DFT results

Na3AgU2Te6 in C2/m, monoclinic was studied in r²SCAN+rVV10, where its energy above hull equals 38 meV/atom, its cohesive energy equals 3.75 eV/atom, its density equals 6.35 g/cm³ and its formation energy with spin-orbit coupling equals -0.951 eV/atom.